Ba$_{3}$ScCO$_{3}$F$_{7}$ (space group Cmcm, no. 63); HSE06; cell volume: 934.2 Å³; number of formula units Z: 4
K2NiF6 (space group Fm-3m); HSE06; cell volume (36 atoms): 552.3 Å³
K2Si2S5 (space group C2/c); r²SCAN+rVV10; cell volume (Z = 8): 1827 Å³; volume per atom: 25.38 Å³
Cd2Al2SiGeO8F2 (space group C2); r²SCAN; cell volume: 349.3 Å³; number of formula units Z: 2
H$_{3}$S$_{2}$ (space group P1, no. 1); HSE06+D3; cell volume (Z = 2): 166.2 Å³; volume per atom: 16.62 Å³
triclinic LaSbB2O6 (space group P-1); PBE; cell volume: 274.4 Å³; number of formula units Z: 2
V8Ni3Pd (space group C2/m); SevenNet-0 (machine-learned potential); cell volume (Z = 2): 314.9 Å³; volume per atom: 13.12 Å³
HfCo$_{2}$Si$_{2}$ (space group I4/mmm, no. 139); SevenNet-l3i5 (machine-learned potential); cell volume: 133.9 Å³; number of atoms in the cell: 10